According to r2SCAN+rVV10, a bilayer with gallium selenide on top of bismuth tellurobromide has a binding energy of 10.54 meV/Å² and a spacing of 3.502 Å.

At the r2SCAN+rVV10 shifted to the HSE06 gap level, Cs2MnNp2S6 in C2/m shows a calculated onset above band gap of 0.02 eV, an onset of direct absorption at 10 per μm of 2.36 eV, a direct absorption at 589 nm of 0.00 per μm and an efficiency of an ideal solar cell 0.5 μm thick by direct absorption of 17.8 %.

At the HSE06+SOC level, electrons in CsLaZnTe3 in Cmcm shows a Seebeck coefficient at 600 K (doping 1e+18 per cm³) of -580 μV/K, a Seebeck coefficient at 600 K (doping 1e+19 per cm³) of -383 μV/K, a Seebeck coefficient at 600 K (doping 1e+20 per cm³) of -191 μV/K and a Seebeck coefficient at 600 K (doping 1e+21 per cm³) of -55 μV/K.

According to r2SCAN, MnSbSe2Cl in C2/m has a bulk modulus of 29 GPa.

According to r2SCAN, O3SZn4 in I-42m (remark: signs depend on the cell's orientation) has a piezoelectric strain coefficient (d14) of -10.7 pC/N and a piezoelectric strain coefficient (d36) of -10.1 pC/N.

At the r2SCAN level, IrTa14W in Cmmm shows an interband ε2 (3 eV) of 16 and an interband ε2 (5 eV) of 13.

According to r2SCAN, Sc4InC2As in P-6m2 has a mean Bader basin volume (Sc) of 10.7 Å³, a mean Bader basin volume (In) of 34.2 Å³, a mean Bader basin volume (C) of 18.0 Å³ and a mean Bader basin volume (As) of 26.6 Å³.

According to r2SCAN, HfTiSnC in P63mc has a reflectance (450 nm) of 48 %, a reflectance (550 nm) of 46 %, a reflectance (633 nm) of 48 % and a reflectance (650 nm) of 47 %.

According to r2SCAN+rVV10, BiO2(110) surface in C2/c (atoms: as cut, against: InP) has a surface semilocal ionisation energy of 5.78 eV and a surface semilocal electron affinity of 4.42 eV.

At the r2SCAN+rVV10 with HSE06 band edges level, silver chloride (100) deposited on strontium orthotitanate (001), coincidence cell 2 shows a valence offset (film less substrate) of 0.0544 eV and a conduction offset (film less substrate) of -1.12 eV.

At the r2SCAN level, CCo12Ge4U6 in Im-3m shows an electrons per atom (filled shells, U 6d) of 3.2, an electrons per atom (filled shells, U 5f) of 2.8, a band centre from the Fermi level (filled shells, U 5f) of -1.36 eV, an electrons per atom (filled shells, Co 3d) of 7.8, a band centre from the Fermi level (filled shells, Co 3d) of -2.43 eV and an electrons per atom (filled shells, Ge 4s) of 1.2.

At the r2SCAN level, B4MgMn2W in Pmmm (in the unit cell of MgCrMn2B4) shows an elastic Debye temperature of 733.3 K.

According to r2SCAN, As2NiSr2 in C2/m has a bulk modulus of 57 GPa.

According to r2SCAN+SOC, kesterite Cu2Se4SnZn (remark: The undoped crystal's own electrons and holes change the coefficient by 10 μV/K or more up to 10¹⁹ per cm³ at 300 K, up to 10²⁰ at 600 K and up to 10²⁰ at 900 K, and the second set's often at heavier doping and lower temperature too. Those values, of which some even have their sign reversed, hang on the gap, and on giving electrons and holes the same relaxation time. r2SCAN usually makes a gap too narrow. HSE06 gives these bands a gap of 0.75 eV) has a undoped conductivity over relaxation time (a, 300 K) of 0.27 ×10¹⁸ per Ω m s, a undoped conductivity over relaxation time (a, 600 K) of 1.1 ×10¹⁸ per Ω m s, a undoped conductivity over relaxation time (a, 900 K) of 2.5 ×10¹⁸ per Ω m s, a undoped conductivity over relaxation time (c, 300 K) of 0.29 ×10¹⁸ per Ω m s, a undoped conductivity over relaxation time (c, 600 K) of 1.1 ×10¹⁸ per Ω m s and a undoped conductivity over relaxation time (c, 900 K) of 2.3 ×10¹⁸ per Ω m s.

According to r2SCAN, a pair of B_La and La_B antisite defects in B2La5N6 in C2/m (charge: 0) (remark: ends as another defect, in which an exchanged atom lies far from the site that it was given) has an energy to exchange two nearby atoms of 8.43 eV.

According to r2SCAN+rVV10, C12H20N2O6 in P-1 has an elastic constant (C45) of 5.2 GPa, an elastic constant (C46) of 8.1 GPa and an elastic constant (C56) of 4.6 GPa.

According to PBEsol, CoMn2O6V in P1 (in the unit cell of CoMn2NbO6) has a mean distance to the nearest neighbour of 1.886 Å and a mean distance from the V site to its 6 nearest neighbours of 1.962 Å.

According to r2SCAN, recoil-free γ-ray resonance absorption by tin-119 in Li2Sn2Zn in I41/amd has an isomer shift against CaSnO3 or SnO2 (Sn) of 1.95 mm/s, a quadrupole splitting (Sn) of -1.29 mm/s, a field gradient Vzz (Sn) of 13.7 ×10²¹ V/m² and a field gradient's asymmetry (Sn) of 0.92.

According to r2SCAN, BEuLiS3 in Pnma has an electrons per atom (filled shells, Eu 5d) of 1.4, an electrons per atom (filled shells, Eu 4f) of 6.9, a band centre from the valence band top (filled shells, Eu 4f) of -0.11 eV, an electrons per atom (filled shells, B 2p) of 2.3, an electrons per atom (filled shells, S 3p) of 4.6 and a band centre from the valence band top (filled shells, S 3p) of -4.15 eV.

According to r2SCAN, In3MgPt12 in P4/mmm has a calculated band gap of 0.00 eV.

According to r2SCAN+rVV10, Fm-3m Rh(111) on P63/mmc BaAgP(0001) (remark: this method failed a lab check: work of separation) has a work of separation of 1.14 J/m².

According to r2SCAN+rVV10, Cu6Ga6Se7Te5(210) surface in P1 has a surface energy of 0.52 J/m2.

According to r2SCAN, BiNbTiW in P4/nmm has a net moment of 0.00 μB/atom.

At the a dielectric-dependent hybrid+SOC level, β-Al1.5Ga0.5O3/β-Ga2O3 on β-AlGaO3(010) shows an electron barrier from the first layer into the second of -1.549 eV, a calculated first layer's gap of 6.927 eV and a calculated second layer's gap of 5.234 eV.

At the r2SCAN+rVV10 with HSE06 band edges level, substitutional bromine on the selenium site (Br(Se)) in ordered SrSe0.75S0.25 in P4/mmm (1c site (0.5, 0.5, 0), most favorable growth conditions for this defect) shows a formation energy with Fermi level in mid gap of -1.42 eV.

According to r2SCAN, epsilon-ZrH2 in I4/mmm has a bulk modulus of 138 GPa. Measurements on ZrH2 (I4/mmm) find a bulk modulus of 125 GPa.

According to LAK, Cs3Rb3Bi2 in P3m1 (+1.6% biaxial strain in the (0001) plane) has a calculated band gap of 0.00 eV.

According to r2SCAN, Ca10O3Sb4 in I4/mmm has a mean Bader charge (Ca) of 1.36 e, a mean Bader charge (Sb) of -2.24 e and a mean Bader charge (O) of -1.55 e.

According to r2SCAN with HSE06 band edges, Co on Li's site in Li8Nb2O9 in P-1 (site 2i at 0.29 0.63 0.05, in the growth that favours it most) (remark: further charges may be stable) has a formation energy with Fermi level in mid gap of 0.24 eV.

At the r2SCAN+rVV10 level, OTeZn2 in Pna21 shows a volume of 18.3 Å³/atom.

At the r2SCAN+rVV10 level, Rb3S8Tb3Te in R-3m (remark: 4f levels left out) shows an energy above hull of 18 meV/atom, a density of 4.33 g/cm³ and a formation energy with spin-orbit coupling of -1.729 eV/atom.

According to r2SCAN+rVV10, TaWSe4 in P-6m2 has a net moment of 0.12 μB/atom.